Simulation summary

| Crystal | Case | Functional | Remark | Only stable charge state [e] |
|---|---|---|---|---|
| Ge (germanium) | complex formed by substitutional S and substitutional S | hybrid DFT (HSE06) | shallow levels aren't counted | 2 |